{"formula": "Hf2Ti4Sn3C3", "sg": "C2/c", "xc": "r2SCAN", "Hf 5d PDOS per atom integrated over occupied states": 3.1, "Ti 3d PDOS per atom integrated over occupied states": 2.8, "occupied Ti 3d band centre relative to EF [eV]": -2.56, "Sn 5s PDOS per atom integrated over occupied states": 1.4, "occupied Sn 5s band centre relative to EF [eV]": -7.88, "Sn 5p PDOS per atom integrated over occupied states": 2.8}